Simulation summary

ZnCrTiS$_{4}$ (Imma) by HSE06 hybrid DFT => theoretical smallest direct band-gap energy E$_{g}$,dir 1.72 eV
PdAuAgCu (I$\bar{4}$m2) by PET-OMat-S (machine-learned potential) => bulk modulus 129 GPa
CaAl$_{4}$S$_{7}$ (Pmn2$_{1}$), antisite aluminum on the calcium sublattice by HSE06 hybrid DFT => trap level E$_{t}$ − E$_{v}$ (+1/0) 2.29 eV, trap depth E$_{c}$ − E$_{t}$ (+1/0) 2.23 eV, trap level E$_{t}$ − E$_{v}$ (0/−1) 2.96 eV, trap depth E$_{c}$ − E$_{t}$ (0/−1) 1.56 eV
GaAl$_{2}$N$_{3}$ (Cm), antisite nitrogen on the aluminum sublattice, position 2a, x/a = 0.67, y/b = 0, z/c = 0.33 by r2SCAN with HSE06 band edges (remark: further charges may be stable) => zero-phonon energy for electron capture at a centre of charge +1 2.38 eV, lattice relaxation energy for electron capture by the +1 charge state 0.77 eV, avg. phonon energy (e⁻ capture at q = +1) 69 meV, Huang–Rhys factor S (lower bound, electron capture, q = +1) 11.1, classical energy barrier to non-radiative electron capture by the defect in charge state +1 0.85 eV, peak emission energy E$_{em}$ for electron capture at charge +1 (if radiative) 1.62 eV
Cu2AuGa2 (C2/m) by r2SCAN meta-GGA => average Bader volume per Cu atom 12.7 Å3, average Bader volume per Au atom 20.8 Å3, average Bader volume per Ga atom 14.6 Å3
CsAgLaBr6 (C2) by HSE06 hybrid DFT => largest unsigned sphere-projected magnetic moment among silver sites 0.33 μ_B, largest unsigned sphere-projected magnetic moment among bromine sites 0.14 μ_B
Cs5Np2F12 (C2/m) by r2SCAN meta-GGA => density of states at the Fermi level with spin-orbit coupling 0.48 per eV per atom
NpTa$_{2}$N$_{5}$ (Cmcm) by r2SCAN meta-GGA => electron effective mass m$_{e}$* along the c direction 2.6 mₑ, m$_{e}$* along b 3.8 mₑ, effective electron mass in the a direction 5.5 mₑ
C$_{11}$H$_{11}$FN$_{2}$O (P2$_{1}$) by r2SCAN+rVV10 => avg. Bader charge (C) 0.28 e, avg. Bader charge (H) 0.13 e, avg. Bader charge (O) -1.20 e, avg. Bader charge (N) -1.32 e, avg. Bader charge (F) -0.70 e
Rb$_{4}$Pt$_{3}$S$_{5}$ (Fmmm) by r2SCAN meta-GGA => V/N 26.8 A^3/atom
HgCd3Se4 (P-43m), holes by HSE06 + spin-orbit coupling => Seebeck coefficient (1e+18 cm⁻³ doping, 600 K) 593 μV/K, Seebeck coefficient (1e+19 cm⁻³ doping, 600 K) 396 μV/K, Seebeck coefficient (1e+20 cm⁻³ doping, 600 K) 210 μV/K, Seebeck coefficient (1e+21 cm⁻³ doping, 600 K) 86 μV/K
BaYNiO$_{4}$ (I4mm) by r2SCAN+U => width of the hyperbolic region 0.15 eV, mean imaginary dielectric constant ε₂ due to interband transitions at wavelengths of 800 to 2500 nm 4.9
CaZrV2O8 (I-4m2), O vacancy, site 8i at 0.32 0 0.06, in the growth that favours it most by r2SCAN with HSE06 band edges (remark: further charges may be stable) => defect formation energy at the valence band maximum (q = +2) -3.76 eV, defect formation energy at the valence band maximum (q = +1) -0.73 eV, defect formation energy at the valence band maximum (q = 0) 2.95 eV
C$_{14}$H$_{17}$BrCl$_{2}$N$_{2}$S (P$\bar{1}$) by r2SCAN+rVV10 => energy above the hull (EAH) 181 meV per atom, cohesion energy 4.58 eV per atom, crystallographic density D$_{x}$ 1.64 g cm⁻³
Ba2Pd4Zn3Sn (P-4m2) by r2SCAN meta-GGA => distance between the nearest palladium and zinc atoms 2.59 Å, distance between the nearest palladium and tin atoms 2.67 Å, distance between the nearest barium and palladium atoms 3.39 Å
Y$_{3}$Ni$_{2}$ (Cmmm) by r2SCAN meta-GGA => 4d-projected electron count per Y site in the occupied bands 2.1, E$_{F}$-referenced center of mass of the occupied Y 4d partial DOS -1.66 eV, 3d-projected electron count per Ni site in the occupied bands 8.9, E$_{F}$-referenced center of mass of the occupied Ni 3d partial DOS -1.87 eV